Computed values

tantalum trisulfide (P-1) by r²SCAN+rVV10 → total magnetic moment per formula unit 0.00 μB